Calculated properties

## ordered Zr0.5Hf0.5Si (space group Pmn21)
r²SCAN results
unit cell volume: 138.1 Å³
number of atoms in the cell: 8

## Au2B (space group Pnnm)
PET-MAD-S 1.6 (machine-learned potential) results
remark: doubtful: it relaxed to a cell whose proportions differ from the given one's by over 8%
unit cell volume: 92.53 Å³
number of formula units Z: 2

## RhAgCaH6 (space group F-43m)
LDA results
unit cell volume: 316.5 Å³
number of atoms in the cell: 36

## Y2Sr2CP2 (space group P-6m2)
GGA-PBE results
unit cell volume: 190.4 Å³
number of atoms in the cell: 7

## Ni2Co5Cu (space group Cmmm)
LDA results
unit cell volume: 162.1 Å³
number of formula units Z: 2

## CoCu6 (space group R-3m)
MEAM (force field) results
unit cell volume (hexagonal axes): 246.3 Å³
number of atoms in the cell: 21

## MnCuRbSe2S (space group P21/m)
r²SCAN results
unit cell volume (Z = 2): 281.9 Å³
volume per atom: 23.49 Å³

## In3S (space group R-3m)
r²SCAN results
unit cell volume (hexagonal axes): 302.5 Å³
number of formula units Z: 3

## H2SiCO (space group Pnma)
r2SCAN+rVV10 results
unit cell volume (Z = 4): 193.0 Å³
volume per atom: 9.650 Å³

## Nb2ZrHf2N5 (space group Immm)
GGA-PBEsol results
unit cell volume: 221.7 Å³
number of formula units Z: 2

## Ca3Al2Hf2SiO12 (space group I-42d)
r²SCAN results
unit cell volume: 1920 Å³
number of formula units Z: 8

## WTaS4 (space group P-6m2)
r2SCAN+D3(BJ) results
unit cell volume (Z = 1): 112.1 Å³

## Ge3MoN4 (space group P-3m1)
r²SCAN results
unit cell volume (Z = 10): 1014 Å³
volume per atom: 12.67 Å³

## Cu2SbTe (space group P-6m2)
GGA-PBEsol results
unit cell volume (Z = 1): 77.38 Å³

## Pd3Na2 (space group C2/m)
GGA-PBEsol results
unit cell volume (Z = 2): 200.7 Å³
volume per atom: 20.07 Å³

## ZrAu2Al (space group Fm-3m)
GGA-PBEsol results
unit cell volume: 283.4 Å³
number of formula units Z: 4

## IrMg2H7 (space group R-3m)
r²SCAN results
unit cell volume (hexagonal axes): 261.3 Å³
number of atoms in the cell: 30

## Zn8Ag3 (space group C2/m)
HISS results
unit cell volume: 335.3 Å³
number of formula units Z: 2

## Pd4As (space group P-421c)
r²SCAN results
unit cell volume (10 atoms): 154.8 Å³
volume per atom: 15.48 Å³

## Kr (space group Fm-3m)
vdW-DF3-opt1 results
unit cell volume (4 atoms): 168.5 Å³
volume per atom: 42.12 Å³

## WSi3C4 (space group Amm2)
GFN1-xTB (tight binding) results
unit cell volume: 191.2 Å³
number of atoms in the cell: 16
volume per atom: 11.95 Å³

## ordered CoNiGe0.5Si1.5 (space group Pm)
SevenNet-l3i5 (machine-learned potential) results
unit cell volume: 98.55 Å³
number of atoms in the cell: 8

## Li2IrMg (space group I4/mmm)
optB86b-vdW results
unit cell volume (8 atoms): 117.1 Å³

## InSeO3H (space group P-1)
SevenNet-0 (machine-learned potential) results
unit cell volume (Z = 2): 174.0 Å³